| Crystal | Space group | System | Functional | Remark | Result |
|---|---|---|---|---|---|
| BaSrPuN$_3$ | C2/c, No. 15 | - | DFT (r2SCAN) | - | magnetic moment 0.50 μB/atom |
| HfSi3C4 | Amm2 | on the lattice of TiSi3C4 | hybrid DFT (HSE06) | - | theoretical bandgap 1.79 eV |
| LaIrGa2Al4 | P4/mmm | - | DFT (r2SCAN) | - | resistivity–mean free path product along the worst axis 22.9 ×10⁻¹⁶ Ω m² |
| TaNbCo$_4$ | F$\bar{4}$3m, No. 216 | - | DFT (r2SCAN) | - | abs(m$_{spin}$) on Ta (SOC) 0.16 μB; abs(m$_{spin}$) on Nb (SOC) 0.36 μB; abs(m$_{spin}$) on Co (SOC) 1.56 μB; net spin moment μ$_S$ from a spin-orbit calculation 6.46 μB per formula unit |
| Mg$_2$SiO$_4$ | Fddd, No. 70 | - | DFT (r2SCAN) | - | Mg rms displacement from equilibrium along a, ⟨u_a²⟩^(1/2), at 298 K 0.113 Å; root-mean-square displacement of magnesium atoms along b at 298 K 0.087 Å; root mean square atomic displacement (Mg, ∥ c, 298 K) 0.079 Å; Si rms displacement from equilibrium along a, ⟨u_a²⟩^(1/2), at 298 K 0.065 Å; root-mean-square displacement of silicon atoms along b at 298 K 0.059 Å; root mean square atomic displacement (Si, ∥ c, 298 K) 0.062 Å |
| SrGa$_2$As$_2$O$_7$ | R32, No. 155 | - | DFT (r2SCAN) | signs depend on the cell's orientation | second-order non-linear optical coefficient d11 2.23 pm/V |
| In$_3$P$_2$As(100) | C2, No. 5 | 12.6 Å slab | PBEsol+D3 | - | VBM depth below vacuum 4.98 eV |
| CsRbCu$_2$BrCl$_3$ | Cm, No. 8 | - | DFT (PBEsol) | - | CBM effective mass 0.35 m0 |
| Cu2As | P4/nmm | - | DFT (r2SCAN) | - | slope of ω(P) for the highest-energy phonon 3.8 cm-1/GPa; mode Grüneisen parameter γ of the highest optical phonon 1.97; lowest mode Grüneisen parameter γ$_i$, excluding modes below 50 cm-1 1.7; modulus of volume elasticity 119 GPa |
| SrPb$_2$P$_2$ | R$\bar{3}$m, No. 166 | - | r²SCAN+rVV10 | - | basal-plane hole effective mass 0.35 m0; effective hole mass along the crystallographic c axis 0.21 m0 |
| Sc$_5$IrCu$_4$ | P4/mmm, No. 123 | - | DFT (r2SCAN) | - | plasma energy 4.64 eV; rms electron group velocity at E$_F$ 4.87 ×10⁵ m/s; electrical resistivity times electron MFP 11.6 ×10⁻¹⁶ Ω m²; minimum plasma frequency 4.21 eV; maximum Drude plasma frequency 4.84 eV; ρ$_{0λ}$ along the best axis 10.6 ×10⁻¹⁶ Ω m² |
| HfGaAl | Imma, No. 74 | - | DFT (r2SCAN) | - | shear modulus G 96.1 GPa; Young's modulus (Y) 231 GPa; ν 0.20; D$_{calc}$ 9.11 g/cm3; bulk modulus B 128 GPa; universal anisotropy index (5G_V/G$_R$ + K$_V$/K$_R$ − 6) 0.03 |
| TiW7 | P4/mmm | - | DFT (r2SCAN) | - | resistivity ρ$_a$ at T = 300 K 5.4 μΩ cm; resistivity ρ$_c$ at T = 300 K 5.2 μΩ cm |
| Pd$_2$Sn | Pnma, No. 62 | point defect $\mathrm{Bi_{Sn}}$, 1 of 8 replaced | DFT (r2SCAN) | - | a 5.706 Å; lattice parameter b 4.374 Å; c-axis length 8.193 Å; average nearest-neighbor distance at the 10-coordinate dopant site 2.869 Å; change in cell volume per atom 1.410 % |
| AgSn2Te3 | Immm | - | PET-MAD-S 1.6 (machine-learned potential) | - | lowest zone-center optical phonon frequency (negative if imaginary) 18.94 cm-1 |
| BaPbCl4 | P4/mmm | - | DFT-LDA | without LO-TO splitting | highest-frequency Γ mode without LO–TO splitting 218 cm-1 |
| Mn$_2$RuSi | F$\bar{4}$3m, No. 216 | - | DFT (r2SCAN) | - | mean Bader atomic volume of manganese 10.5 Å³; mean Bader atomic volume of ruthenium 16.7 Å³; mean Bader atomic volume of silicon 13.0 Å³ |
| SrCaAuBi | F-43m | - | r²SCAN+rVV10 | - | frequency of the highest phonon mode 189 cm-1; highest LO phonon frequency at Γ 157 cm-1; mean vibrational frequency 87 cm-1; Debye temperature from the mean lattice vibrational frequency 167 K; largest phonon band gap 9 cm-1; zero-point vibrational energy 16.2 meV atom⁻¹ |
| ZnSiN2 | P-42c | interstitial Cl | r²SCAN, against HSE06's band edges | - | donor ionization energy 1.47 eV; acceptor transition level relative to the valence band maximum 2.68 eV; depth of the deepest CTL from the closest band edge 1.47 eV |
| La$_{12}$Ir$_5$Pt$_2$ | C2/m, No. 12 | - | DFT (r2SCAN) | - | total DOS at the Fermi energy calculated with SOC 0.79 per eV per atom; binding energy per atom relative to free atoms (SOC included) 5.36 eV atom⁻¹ |
| Rb$_3$Au$_3$Sb$_2$ | R$\bar{3}$m, No. 166 | - | HSE06 + spin-orbit coupling | - | intrinsic Seebeck coefficient at 900 K with DOS scattering -765 uV/K |
| AgAsS | Pnma, No. 62 | - | r²SCAN + spin-orbit coupling | The undoped crystal's own electrons and holes change the coefficient by 10 μV/K or more up to 10¹⁸ per cm³ at 300 K, up to 10¹⁹ at 600 K and up to 10²⁰ at 900 K, and the second set's often at heavier doping and lower temperature too. Those values, of which some even have their sign reversed, hang on the gap, and on giving electrons and holes the same relaxation time. r2SCAN usually makes a gap too narrow. HSE06 gives these bands a gap of 0.60 eV | S$_a$ (undoped, 300 K) -19 uV/K; S$_a$ (undoped, 600 K) 49 uV/K; S$_a$ (undoped, 900 K) 127 uV/K; Seebeck coefficient S$_b$ of the undoped material at 300 K -33 uV/K; Seebeck coefficient S$_b$ of the undoped material at 600 K -94 uV/K; Seebeck coefficient S$_b$ of the undoped material at 900 K -126 uV/K |
| YPdCu$_4$ | R3m, No. 160 | - | MACE-MPA-0 (machine-learned potential) | - | lowest zone-center optical phonon frequency (negative if imaginary) 78.01 cm-1 |
| BaCrS$_3$ | Cm, No. 8 | - | DFT (r2SCAN) | - | first-neighbor distance r(Cr–S) 2.32 Å; first-neighbor distance r(Ba–S) 3.20 Å |
| Mg$_3$V$_2$O$_8$ | R$\bar{3}$m, No. 166 | at T = 600 K | DFT (r2SCAN) | - | κ$_{ph}$ 4.7 W/mK; isotope-pure lattice thermal conductivity (LTC) 4.7 W/mK; κ$_{lat}$ (grain size 100 nm) 3.9 W/mK; lattice heat diffusivity 1.4 mm²/s; C$_V$ per unit volume 3.42 MJ/(m³ K); heat-capacity-weighted relative anharmonic linewidth (% of phonon frequency) 3.4 |
| RbOsF$_6$ | R$\bar{3}$m, No. 166 | - | DFT (r2SCAN) | has imaginary modes | minimum phonon frequency (negative if imaginary) -41 cm-1; frequency of the highest phonon mode 680 cm-1 |
| KAs$_2$F$_7$ | P2$_1$/c, No. 14 | - | r²SCAN+rVV10 shifted to the HSE06 gap | - | principal index of refraction at λ = 589 nm with vibration direction 6° from c 1.56; index of refraction at 589 nm approximately perpendicular to the bc-plane 1.57; refractive index at 589 nm for light polarized along b 1.58 |
| sigma-Ta$_2$Al | - | under biaxial strain of +3.6% in the (110) plane | EAM (force field) | - | mean atomic volume 18.7 Å3/atom |
| Ag$_2$MgGeO$_4$ | I$\bar{4}$, No. 82 | - | DFT (r2SCAN) | - | centre of the most intense infrared absorption band 475 cm-1; maximum IR mode intensity 1141 km/mol; sum of IR intensities 3879 km/mol; highest longitudinal-optic (LO) polar mode frequency 786 cm-1 |
| ZnRu$_2$O$_5$ | Cmcm, No. 63 | - | DFT (r2SCAN) | - | mean atomic volume 11.9 Å3/atom |
| CaAg$_3$In(100) | I4mm, No. 107 | 8.2 Å slab | DFT (PBEsol) | - | surface formation energy 0.82 J/m^2 |
| Y2FeCrO6 | P21/c | (10-1) surface, ending in O over 2 O and Y | r²SCAN+U | - | surface formation energy 1.67 J/m^2 |